Ba₂AlTaO₆ (No. 225)
functional: PET-OMAD-S (machine-learned potential)
mean coefficient of linear thermal expansion at room temperature: 8.990 ppm/K
mean Gruneisen parameter ⟨γ⟩ (300 K): 1.722
constant-pressure heat capacity (Cp) at room temperature: 202.3 J/(mol K)
entropy at 298.15 K: 207.8 J/(mol K)